{"formula": "AgNO3", "sg": "R3c", "case": "electron self-trapping", "xc": "DFT (r2SCAN)", "E_ST [eV]": 0.35, "level depth from the CBM (E_CBM − E) [eV]": 1.66, "strain energy of the distorted lattice [eV]": 1.31}
{"formula": "BaO4Sr3", "sg": "Cmmm", "case": "small hole polaron", "xc": "DFT (r2SCAN)", "E_ST [eV]": 0.40, "E_t − E_v [eV]": 1.06, "strain energy of the distorted lattice [eV]": 0.66}
{"formula": "O2SSc2", "sg": "P63/mmc", "case": "small hole polaron", "xc": "DFT (r2SCAN)", "remark": "no self-trapped carrier was found", "E_ST [eV]": 0.00}
{"formula": "F6LiTa", "sg": "R-3", "case": "small hole polaron", "xc": "DFT (r2SCAN)", "E_ST [eV]": 2.19, "E_t − E_v [eV]": 5.08, "strain energy of the distorted lattice [eV]": 2.89, "hopping barrier [eV]": 0.39}
{"formula": "α-Bi2O11Ti4", "case": "small hole polaron", "xc": "DFT (r2SCAN)", "E_ST [eV]": 0.21, "E_t − E_v [eV]": 0.83, "strain energy of the distorted lattice [eV]": 0.62}
{"formula": "C14H10N6S4Zn", "sg": "P21212", "case": "small hole polaron", "xc": "r²SCAN+rVV10", "E_ST [eV]": 0.24, "E_t − E_v [eV]": 1.04, "strain energy of the distorted lattice [eV]": 0.80}
{"formula": "AgCuCdGeSe4", "sg": "I-4", "case": "self-trapped electron", "xc": "r²SCAN+rVV10", "remark": "no self-trapped carrier was found", "E_ST [eV]": 0.00}
{"formula": "orthorhombic LaS2", "case": "small hole polaron", "xc": "DFT (r2SCAN)", "remark": "no self-trapped carrier was found", "E_ST [eV]": 0.00}
{"formula": "Li7O6Ta", "sg": "R3", "case": "small hole polaron", "xc": "DFT (r2SCAN)", "E_ST [eV]": 0.92, "E_t − E_v [eV]": 2.44, "strain energy of the distorted lattice [eV]": 1.52, "hopping barrier [eV]": 0.43}
{"formula": "LaSeF", "sg": "P63/mmc", "case": "self-trapped electron", "xc": "DFT (r2SCAN)", "remark": "no self-trapped carrier was found", "E_ST [eV]": 0.00}
{"formula": "Y5ScN6", "sg": "C2/m", "case": "self-trapped electron", "xc": "DFT (r2SCAN)", "remark": "no self-trapped carrier was found", "E_ST [eV]": 0.00}
{"formula": "lithiowodginite (LiO8Ta3)", "case": "electron self-trapping", "xc": "DFT (r2SCAN)", "E_ST [eV]": 0.15, "level depth from the CBM (E_CBM − E) [eV]": 1.01, "strain energy of the distorted lattice [eV]": 0.86}